{"compound": "hR24-tungsten triboride", "space_group": "R-3m", "method": "r²SCAN+rVV10", "total spin moment [μB/formula unit]": 0.00}
{"compound": "hexagonal palladium(II) selenide", "space_group": "P6_3/mmc", "method": "r²SCAN+rVV10", "net moment per formula unit [μB]": 0.00}
{"compound": "tetragonal Sn2Mg2Ba", "space_group": "P4/nmm", "method": "DFT-r2SCAN", "magnetic moment [μB/formula unit]": 0.00}
{"compound": "rhombohedral PdCo", "space_group": "R-3m", "method": "DFT-PBE", "total magnetic moment [μB/formula unit]": 2.17}
{"compound": "orthorhombic Pt3Ir3Cr2", "space_group": "Fmmm", "method": "optPBE-vdW", "remark": "another spin order may be lower", "total magnetic moment [μB/formula unit]": 4.03}
{"compound": "trigonal Co2Mo3Nb4", "space_group": "P-3m1", "method": "MS-PBEl", "remark": "another spin order may be lower", "net magnetic moment [μB per formula unit]": 3.00}
{"compound": "tetragonal VLi2F6", "space_group": "P4_2/mnm", "method": "DFT-PBEsol", "magnetic moment per formula unit [μB]": 1.00}
{"compound": "cubic AlFe2Hf", "space_group": "Pm-3m", "method": "TM", "net moment [μB/formula unit]": 0.11}
{"compound": "monoclinic NiYF5", "space_group": "C2/c", "method": "r²SCAN-L", "remark": "not the ground state", "magnetic moment per formula unit [μB]": 2.00}
{"compound": "tetragonal calcium chloride", "space_group": "I4/m", "method": "DFT-HSE06", "total magnetic moment [μB/formula unit]": 0.00}
{"compound": "rhombohedral Ni2La9As6Te2", "space_group": "R-3m", "method": "DFT-r2SCAN", "magnetic moment [μB per formula unit]": 0.00}
{"compound": "cubic Cd26RbS26F", "space_group": "Fm-3m", "method": "r²SCANh", "magnetic moment [μB per formula unit]": 0.00}
{"compound": "orthorhombic CaKICl2", "space_group": "Cmcm", "method": "r²SCAN+rVV10", "total magnetic moment per formula unit [μ_B]": 0.00}
{"compound": "tetragonal CuSrTeF", "space_group": "P4/nmm", "method": "DFT-r2SCAN", "magnetic moment [μB/formula unit]": 0.00}
{"compound": "trigonal IrHg3F6", "space_group": "P-31m", "method": "optB86b-vdW", "remark": "the magnetic order is undecided", "total magnetic moment per formula unit [μB]": 1.67}
{"compound": "BaLu2O4", "space_group": "Pnma", "method": "DFT-r2SCAN", "net magnetic moment [μB per formula unit]": 0.00}
{"compound": "hexagonal Tc3WC2", "space_group": "P-6m2", "method": "DFT-r2SCAN", "magnetic moment [μB per formula unit]": 0.00}
{"compound": "trigonal V3NbS4Se4", "space_group": "P3m1", "method": "DFT (LDA)", "remark": "another spin order may be lower", "total spin moment [μB per formula unit]": 1.89}
{"compound": "AlFe2B2 MAB phase", "method": "revPBE", "net moment [μB/formula unit]": 2.77}
{"compound": "MgW2CoP4", "space_group": "R3m", "method": "r²SCAN+rVV10", "magnetic moment [μB/formula unit]": 0.00}
{"compound": "hexagonal NbSbHS2", "space_group": "P-6m2", "method": "vdW-DF-cx", "net magnetic moment [μB per formula unit]": 0.00}
{"compound": "hexagonal CoMnP", "space_group": "P-62m", "method": "DFT-PBE", "total spin moment per formula unit [μB]": 3.05}
{"compound": "triclinic MoW3V4O22", "space_group": "P1", "method": "r²SCAN+rVV10", "magnetic moment per formula unit [μB]": 0.00}
{"compound": "monoclinic AlPd8Fe2", "space_group": "C2/m", "method": "DFT-r2SCAN", "net magnetic moment [μB/formula unit]": 8.22}
{"compound": "C15 Ni2Pr", "method": "DFT-r2SCAN", "remark": "4f moments left out", "magnetic moment [μB/formula unit]": 0.00}
{"compound": "orthorhombic Ni4CuSe5", "space_group": "Pmma", "method": "r²SCAN+rVV10", "total spin moment [μB per formula unit]": 0.00}
{"compound": "orthorhombic Ti3GeN", "space_group": "Cmcm", "method": "DFT-r2SCAN", "magnetic moment [μB/formula unit]": 0.00}
{"compound": "hexagonal CoMoGe", "space_group": "P-62m", "method": "DFT-PBEsol", "remark": "another spin order may be lower", "total spin moment [μB/formula unit]": 1.10}
{"compound": "tetragonal Be4Mn2As2Te3", "space_group": "I-4m2", "method": "DFT-r2SCAN", "net magnetic moment [μB per formula unit]": 0.00}
{"compound": "tetragonal Zn7MgBa8As8F8", "space_group": "I-4m2", "method": "r²SCANh", "net magnetic moment [μB/formula unit]": 0.00}
{"compound": "cubic Ni3Mn", "space_group": "Pm-3m", "method": "DFT (LDA)", "remark": "doubtful", "magnetic moment [μB/formula unit]": 3.89}
{"compound": "rhombohedral IrCo3TaNb", "space_group": "R3m", "method": "mBEEF", "remark": "another spin order may be lower", "magnetic moment per formula unit [μB]": 4.70}